First-principles data

Crystal & Space group & Case & Theory & Remark & Result \\
\hline
Sr3La4O9 & Cc & electrons & r2SCAN + spin-orbit coupling & - & Seebeck coefficient (1e+18 cm⁻³ doping, 600 K) -692 μV/K; Seebeck coefficient (1e+19 cm⁻³ doping, 600 K) -494 μV/K; Seebeck coefficient (1e+20 cm⁻³ doping, 600 K) -298 μV/K; Seebeck coefficient (1e+21 cm⁻³ doping, 600 K) -118 μV/K \\
Al$_{2}$SiO & #122 & mobile holes (h⁺) & r2SCAN + spin-orbit coupling & The undoped crystal's own electrons and holes change the coefficient by 10 μV/K or more up to 10²⁰ per cm³ at 300 K, up to 10²¹ at 600 K and up to 10²¹ at 900 K, and the second set's often at heavier doping and lower temperature too. Those values hang on the overlap, and on giving electrons and holes the same relaxation time. r2SCAN can close a real gap. HSE06 gives these bands no gap & Seebeck coefficient (1e+18 cm⁻³ doping, 600 K) 26 μV/K; Seebeck coefficient (1e+19 cm⁻³ doping, 600 K) 27 μV/K; Seebeck coefficient (1e+20 cm⁻³ doping, 600 K) 35 μV/K; Seebeck coefficient (1e+21 cm⁻³ doping, 600 K) 48 μV/K \\
PbBa & #63 & free carriers (electrons) & r2SCAN + spin-orbit coupling & The undoped crystal's own electrons and holes change the coefficient by 10 μV/K or more up to 10²¹ per cm³ at 300 K, up to 10²¹ at 600 K and up to 10²¹ at 900 K, and the second set's often at heavier doping and lower temperature too. Those values hang on the overlap, and on giving electrons and holes the same relaxation time. r2SCAN can close a real gap. HSE06 gives these bands no gap & Seebeck coefficient (1e+18 cm⁻³ doping, 600 K) -15 μV/K; Seebeck coefficient (1e+19 cm⁻³ doping, 600 K) -15 μV/K; Seebeck coefficient (1e+20 cm⁻³ doping, 600 K) -16 μV/K; Seebeck coefficient (1e+21 cm⁻³ doping, 600 K) -25 μV/K \\
TiCa$_{4}$N$_{4}$ & #2 & free carriers (electrons) & r2SCAN + spin-orbit coupling & - & Seebeck coefficient (1e+18 cm⁻³ doping, 600 K) -518 μV/K; Seebeck coefficient (1e+19 cm⁻³ doping, 600 K) -322 μV/K; Seebeck coefficient (1e+20 cm⁻³ doping, 600 K) -146 μV/K; Seebeck coefficient (1e+21 cm⁻³ doping, 600 K) -65 μV/K \\
Mg$_{2}$SiO$_{4}$ & #164 & mobile holes (h⁺) & r2SCAN + spin-orbit coupling & - & Seebeck coefficient (1e+18 cm⁻³ doping, 600 K) 763 μV/K; Seebeck coefficient (1e+19 cm⁻³ doping, 600 K) 564 μV/K; Seebeck coefficient (1e+20 cm⁻³ doping, 600 K) 367 μV/K; Seebeck coefficient (1e+21 cm⁻³ doping, 600 K) 179 μV/K \\
Ca$_{2}$SrN$_{2}$ & #164 & mobile holes (h⁺) & HSE06 + spin-orbit coupling & - & Seebeck coefficient (1e+18 cm⁻³ doping, 600 K) 763 μV/K; Seebeck coefficient (1e+19 cm⁻³ doping, 600 K) 565 μV/K; Seebeck coefficient (1e+20 cm⁻³ doping, 600 K) 368 μV/K; Seebeck coefficient (1e+21 cm⁻³ doping, 600 K) 183 μV/K \\
Mg2TeS & R3m & holes & HSE06 + spin-orbit coupling & - & Seebeck coefficient (1e+18 cm⁻³ doping, 600 K) 562 μV/K; Seebeck coefficient (1e+19 cm⁻³ doping, 600 K) 364 μV/K; Seebeck coefficient (1e+20 cm⁻³ doping, 600 K) 170 μV/K; Seebeck coefficient (1e+21 cm⁻³ doping, 600 K) 39 μV/K \\
melilite-type ZnCa$_{2}$Ge$_{2}$O$_{7}$ & - & free carriers (electrons) & r2SCAN + spin-orbit coupling & - & Seebeck coefficient (1e+18 cm⁻³ doping, 600 K) -472 μV/K; Seebeck coefficient (1e+19 cm⁻³ doping, 600 K) -277 μV/K; Seebeck coefficient (1e+20 cm⁻³ doping, 600 K) -109 μV/K \\
Mg$_{2}$Ba$_{2}$As$_{2}$O & #12 & free carriers (electrons) & r2SCAN + spin-orbit coupling & - & Seebeck coefficient (1e+18 cm⁻³ doping, 600 K) -477 μV/K; Seebeck coefficient (1e+19 cm⁻³ doping, 600 K) -282 μV/K; Seebeck coefficient (1e+20 cm⁻³ doping, 600 K) -115 μV/K \\
AgYBaSe$_{3}$ & #63 & mobile holes (h⁺) & HSE06 + spin-orbit coupling & - & Seebeck coefficient (1e+18 cm⁻³ doping, 600 K) 549 μV/K; Seebeck coefficient (1e+19 cm⁻³ doping, 600 K) 355 μV/K; Seebeck coefficient (1e+20 cm⁻³ doping, 600 K) 185 μV/K; Seebeck coefficient (1e+21 cm⁻³ doping, 600 K) 64 μV/K \\
Ag$_{2}$GeTe$_{3}$ & #9 & free carriers (electrons) & r2SCAN + spin-orbit coupling & The undoped crystal's own electrons and holes change the coefficient by 10 μV/K or more up to 10¹⁸ per cm³ at 300 K, up to 10¹⁹ at 600 K and up to 10²⁰ at 900 K, and the second set's often at heavier doping and lower temperature too. Those values hang on the gap, and on giving electrons and holes the same relaxation time. r2SCAN usually makes a gap too narrow. HSE06 gives these bands a gap of 0.27 eV & Seebeck coefficient (1e+18 cm⁻³ doping, 600 K) -64 μV/K; Seebeck coefficient (1e+19 cm⁻³ doping, 600 K) -146 μV/K; Seebeck coefficient (1e+20 cm⁻³ doping, 600 K) -162 μV/K; Seebeck coefficient (1e+21 cm⁻³ doping, 600 K) -64 μV/K \\
Cu$_{3}$AsS$_{4}$ & #121 & free carriers (electrons) & HSE06 + spin-orbit coupling & - & Seebeck coefficient (1e+18 cm⁻³ doping, 600 K) -543 μV/K; Seebeck coefficient (1e+19 cm⁻³ doping, 600 K) -356 μV/K; Seebeck coefficient (1e+20 cm⁻³ doping, 600 K) -177 μV/K; Seebeck coefficient (1e+21 cm⁻³ doping, 600 K) -63 μV/K \\
ordered Mg$_{0.25}$Cd$_{0.75}$O & #65 & free carriers (electrons) & r2SCAN + spin-orbit coupling & The undoped crystal's own electrons and holes change the coefficient by 10 μV/K or more up to 10¹⁸ per cm³ at 600 K and up to 10¹⁹ at 900 K, and the second set's often at heavier doping and lower temperature too. Those values hang on the gap, and on giving electrons and holes the same relaxation time. r2SCAN usually makes a gap too narrow. HSE06 gives these bands a gap of 1.33 eV & Seebeck coefficient (1e+18 cm⁻³ doping, 600 K) -329 μV/K; Seebeck coefficient (1e+19 cm⁻³ doping, 600 K) -188 μV/K; Seebeck coefficient (1e+20 cm⁻³ doping, 600 K) -59 μV/K \\
C$_{16}$H$_{8}$Cl$_{2}$Cu$_{2}$N$_{4}$O$_{2}$ & #2 & free carriers (electrons) & HSE06 + spin-orbit coupling & The electrons are so heavy that they may hop rather than move in bands, which the calculation assumes & Seebeck coefficient (1e+18 cm⁻³ doping, 600 K) -343 μV/K; Seebeck coefficient (1e+19 cm⁻³ doping, 600 K) -504 μV/K; Seebeck coefficient (1e+20 cm⁻³ doping, 600 K) -311 μV/K; Seebeck coefficient (1e+21 cm⁻³ doping, 600 K) -103 μV/K \\
Ga$_{4}$HgAs$_{4}$Se & #160 & mobile holes (h⁺) & r2SCAN + spin-orbit coupling & The undoped crystal's own electrons and holes change the coefficient by 10 μV/K or more up to 10¹⁸ per cm³ at 600 K and up to 10¹⁹ at 900 K, and the second set's often at heavier doping and lower temperature too. Those values, of which some even have their sign reversed, hang on the gap, and on giving electrons and holes the same relaxation time. r2SCAN usually makes a gap too narrow. HSE06 gives these bands a gap of 0.90 eV & Seebeck coefficient (1e+18 cm⁻³ doping, 600 K) 481 μV/K; Seebeck coefficient (1e+19 cm⁻³ doping, 600 K) 320 μV/K; Seebeck coefficient (1e+20 cm⁻³ doping, 600 K) 160 μV/K; Seebeck coefficient (1e+21 cm⁻³ doping, 600 K) 65 μV/K \\
BaAl2Ti2O8 & P-3 & holes & HSE06 + spin-orbit coupling & - & Seebeck coefficient (1e+18 cm⁻³ doping, 600 K) 849 μV/K; Seebeck coefficient (1e+19 cm⁻³ doping, 600 K) 650 μV/K; Seebeck coefficient (1e+20 cm⁻³ doping, 600 K) 452 μV/K; Seebeck coefficient (1e+21 cm⁻³ doping, 600 K) 255 μV/K \\
Ga$_{2}$Sr$_{3}$N$_{4}$ & #52 & free carriers (electrons) & HSE06 + spin-orbit coupling & - & Seebeck coefficient (1e+18 cm⁻³ doping, 600 K) -418 μV/K; Seebeck coefficient (1e+19 cm⁻³ doping, 600 K) -226 μV/K; Seebeck coefficient (1e+20 cm⁻³ doping, 600 K) -77 μV/K \\
sodalite-type Sr$_{4}$Al$_{6}$O$_{16}$S & #217 & free carriers (electrons) & r2SCAN + spin-orbit coupling & - & Seebeck coefficient (1e+18 cm⁻³ doping, 600 K) -495 μV/K; Seebeck coefficient (1e+19 cm⁻³ doping, 600 K) -300 μV/K; Seebeck coefficient (1e+20 cm⁻³ doping, 600 K) -125 μV/K \\
OsSi$_{2}$ & #12 & free carriers (electrons) & HSE06 + spin-orbit coupling & - & Seebeck coefficient (1e+18 cm⁻³ doping, 600 K) 64 μV/K; Seebeck coefficient (1e+19 cm⁻³ doping, 600 K) -52 μV/K; Seebeck coefficient (1e+20 cm⁻³ doping, 600 K) -193 μV/K; Seebeck coefficient (1e+21 cm⁻³ doping, 600 K) -63 μV/K \\
Mg$_{2}$Cu$_{3}$SbO$_{6}$ & #167 & free carriers (electrons) & HSE06 + spin-orbit coupling & - & Seebeck coefficient (1e+18 cm⁻³ doping, 600 K) -522 μV/K; Seebeck coefficient (1e+19 cm⁻³ doping, 600 K) -326 μV/K; Seebeck coefficient (1e+20 cm⁻³ doping, 600 K) -146 μV/K \\
Mg$_{4}$P$_{6}$N$_{12}$Te & #217 & free carriers (electrons) & r2SCAN + spin-orbit coupling & - & Seebeck coefficient (1e+18 cm⁻³ doping, 600 K) -557 μV/K; Seebeck coefficient (1e+19 cm⁻³ doping, 600 K) -364 μV/K; Seebeck coefficient (1e+20 cm⁻³ doping, 600 K) -197 μV/K; Seebeck coefficient (1e+21 cm⁻³ doping, 600 K) -87 μV/K \\
ZrSrSe$_{3}$ & #62 & mobile holes (h⁺) & r2SCAN + spin-orbit coupling & The undoped crystal's own electrons and holes change the coefficient by 10 μV/K or more up to 10¹⁸ per cm³ at 600 K and up to 10¹⁹ at 900 K, and the second set's often at heavier doping and lower temperature too. Those values hang on the gap, and on giving electrons and holes the same relaxation time. r2SCAN usually makes a gap too narrow. HSE06 gives these bands a gap of 0.69 eV & Seebeck coefficient (1e+18 cm⁻³ doping, 600 K) 212 μV/K; Seebeck coefficient (1e+19 cm⁻³ doping, 600 K) 297 μV/K; Seebeck coefficient (1e+20 cm⁻³ doping, 600 K) 139 μV/K; Seebeck coefficient (1e+21 cm⁻³ doping, 600 K) 49 μV/K \\
BaGeTeO$_{6}$ & #149 & mobile holes (h⁺) & HSE06 + spin-orbit coupling & - & Seebeck coefficient (1e+18 cm⁻³ doping, 600 K) 835 μV/K; Seebeck coefficient (1e+19 cm⁻³ doping, 600 K) 637 μV/K; Seebeck coefficient (1e+20 cm⁻³ doping, 600 K) 439 μV/K; Seebeck coefficient (1e+21 cm⁻³ doping, 600 K) 241 μV/K \\
AuAsS & Pca21 & holes & r2SCAN + spin-orbit coupling & The undoped crystal's own electrons and holes change the coefficient by 10 μV/K or more up to 10¹⁸ per cm³ at 600 K and up to 10¹⁹ at 900 K, and the second set's often at heavier doping and lower temperature too. Those values hang on the gap, and on giving electrons and holes the same relaxation time. r2SCAN usually makes a gap too narrow. HSE06 gives these bands a gap of 0.84 eV & Seebeck coefficient (1e+18 cm⁻³ doping, 600 K) 386 μV/K; Seebeck coefficient (1e+19 cm⁻³ doping, 600 K) 439 μV/K; Seebeck coefficient (1e+20 cm⁻³ doping, 600 K) 250 μV/K; Seebeck coefficient (1e+21 cm⁻³ doping, 600 K) 80 μV/K \\
SmNaS$_{2}$ & #166 & free carriers (electrons) & HSE06 & - & Seebeck coefficient (1e+18 cm⁻³ doping, 600 K) -618 μV/K; Seebeck coefficient (1e+19 cm⁻³ doping, 600 K) -420 μV/K; Seebeck coefficient (1e+20 cm⁻³ doping, 600 K) -228 μV/K; Seebeck coefficient (1e+21 cm⁻³ doping, 600 K) -79 μV/K \\
cubic CdS & #216 & free carriers (electrons) & HSE06 + spin-orbit coupling & - & Seebeck coefficient (1e+18 cm⁻³ doping, 600 K) -359 μV/K; Seebeck coefficient (1e+19 cm⁻³ doping, 600 K) -175 μV/K; Seebeck coefficient (1e+20 cm⁻³ doping, 600 K) -54 μV/K \\
ZnBiF$_{5}$ & #15 & mobile holes (h⁺) & HSE06 + spin-orbit coupling & - & Seebeck coefficient (1e+18 cm⁻³ doping, 600 K) 741 μV/K; Seebeck coefficient (1e+19 cm⁻³ doping, 600 K) 542 μV/K; Seebeck coefficient (1e+20 cm⁻³ doping, 600 K) 344 μV/K; Seebeck coefficient (1e+21 cm⁻³ doping, 600 K) 145 μV/K \\
Ba5Ta4O15 & P-3m1 & holes & HSE06 + spin-orbit coupling & - & Seebeck coefficient (1e+18 cm⁻³ doping, 600 K) 732 μV/K; Seebeck coefficient (1e+19 cm⁻³ doping, 600 K) 534 μV/K; Seebeck coefficient (1e+20 cm⁻³ doping, 600 K) 339 μV/K; Seebeck coefficient (1e+21 cm⁻³ doping, 600 K) 168 μV/K \\
CoTaSi & #62 & mobile holes (h⁺) & HSE06 + spin-orbit coupling & - & Seebeck coefficient (1e+18 cm⁻³ doping, 600 K) 5 μV/K; Seebeck coefficient (1e+19 cm⁻³ doping, 600 K) 6 μV/K; Seebeck coefficient (1e+20 cm⁻³ doping, 600 K) 7 μV/K; Seebeck coefficient (1e+21 cm⁻³ doping, 600 K) 16 μV/K \\
ordered Mg$_{0.5}$Zn$_{0.5}$Se & #26 & free carriers (electrons) & r2SCAN + spin-orbit coupling & - & Seebeck coefficient (1e+18 cm⁻³ doping, 600 K) -366 μV/K; Seebeck coefficient (1e+19 cm⁻³ doping, 600 K) -180 μV/K; Seebeck coefficient (1e+20 cm⁻³ doping, 600 K) -56 μV/K \\
GeS$_{2}$O$_{6}$ & #14 & free carriers (electrons) & r2SCAN + spin-orbit coupling & - & Seebeck coefficient (1e+18 cm⁻³ doping, 600 K) -528 μV/K; Seebeck coefficient (1e+19 cm⁻³ doping, 600 K) -331 μV/K; Seebeck coefficient (1e+20 cm⁻³ doping, 600 K) -150 μV/K \\
PbGaO(BO3) & Pnma & electrons & r2SCAN + spin-orbit coupling & - & Seebeck coefficient (1e+18 cm⁻³ doping, 600 K) -705 μV/K; Seebeck coefficient (1e+19 cm⁻³ doping, 600 K) -507 μV/K; Seebeck coefficient (1e+20 cm⁻³ doping, 600 K) -310 μV/K; Seebeck coefficient (1e+21 cm⁻³ doping, 600 K) -122 μV/K \\